Computed values

Compound & Symmetry & Method & Result \\
\hline
Rh$_8$Mo & C2/m & r²SCAN & G 160 GPa; Young's modulus (Y) 405 GPa \\
SnTlSbBr$_6$ & P4$_2$nm & r2SCAN+rVV10 & mean Bader charge on thallium atoms 0.70 e; mean Bader charge on tin atoms 1.22 e; mean Bader charge on antimony atoms 1.43 e; mean Bader charge on bromine atoms -0.56 e \\
Ni$_2$FeCr & P4/mmm & r2SCAN+SOC & orbital contribution to the Ni magnetic moment with spins oriented along the c axis 0.013 μB; m$_L$(Ni) with spins along the a direction 0.015 μB \\
AlZn$_2$Ag$_2$ & C2/c & r²SCAN & CIE 1976 lightness 84; a* -1; CIE b* -5; chroma C* 5 \\